[DFT-HSE06] tristrontium tungstate (Sr3WO6) [P21/c], point defect V_O (remark: further charges may be stable; From another starting structure this defect rearranged the whole cell, so a lower form exists, its energies are upper limits, and its levels may be wrong): (2+/+) defect level above the top of the valence band = 3.58 eV, (2+/+) defect level below the bottom of the conduction band = 0.94 eV, (+/0) defect level above the top of the valence band = 4.09 eV
[DD-RSH-CAM] ordered Mg0.5Zn0.5S [Pmc21], point defect V_S, Wyck. 2a, frac. coords. 0 0.17 0.39: (2+/0) defect level above the top of the valence band = 2.75 eV, (2+/0) defect level below the bottom of the conduction band = 2.05 eV, (0/-) defect level above the top of the valence band = 4.19 eV, (0/-) defect level below the bottom of the conduction band = 0.61 eV, (-/2-) defect level above the top of the valence band = 4.59 eV, (-/2-) defect level below the bottom of the conduction band = 0.21 eV
[r2SCAN with HSE06 band edges] Ba2Y(CO3)2F3 [Pbcn], O vacancy, site 8d at 0.2 0.12 0.86 (remark: further charges may be stable): (2+/+) defect level above the top of the valence band = 2.41 eV, (2+/+) defect level below the bottom of the conduction band = 4.96 eV, (+/0) defect level above the top of the valence band = 2.95 eV, (+/0) defect level below the bottom of the conduction band = 4.41 eV, (0/-) defect level above the top of the valence band = 6.23 eV, (0/-) defect level below the bottom of the conduction band = 1.14 eV
[r2SCAN+rVV10 with HSE06 band edges] AgAs3Rb2Se6 [P21/c], point defect Ag_As, on the 4e position, fractional coordinates 0.28, 0.09, 0.65: (+/0) defect level above the top of the valence band = 0.09 eV, (+/0) defect level below the bottom of the conduction band = 2.05 eV, (0/-) defect level above the top of the valence band = 0.62 eV, (0/-) defect level below the bottom of the conduction band = 1.52 eV, (-/2-) defect level above the top of the valence band = 1.14 eV, (-/2-) defect level below the bottom of the conduction band = 1.00 eV
[DFT-r2SCAN] alpha-quartz germanium oxide, Hf_Ge–H_i (remark: the host may rearrange around Hf_Ge–H_i(-1)): (+/-) defect level above the top of the valence band = 3.67 eV
[DFT-HSE06] BaCuSeF [P4/nmm], Se vacancy: (2+/0) defect level above the top of the valence band = 0.63 eV, (2+/0) defect level below the bottom of the conduction band = 1.92 eV, (0/-) defect level above the top of the valence band = 2.07 eV, (0/-) defect level below the bottom of the conduction band = 0.47 eV, (-/2-) defect level above the top of the valence band = 2.29 eV, (-/2-) defect level below the bottom of the conduction band = 0.26 eV
[DD-RSH-CAM] AsBaFMg [P4/nmm], point defect V_Mg: (0/2-) defect level above the top of the valence band = 0.83 eV, (0/2-) defect level below the bottom of the conduction band = 1.80 eV
[DFT-HSE06] BaO2Se2SrZn2 [P3m1], point defect La_Ba: (+/0) defect level above the top of the valence band = 3.11 eV, (+/0) defect level below the bottom of the conduction band = 0.03 eV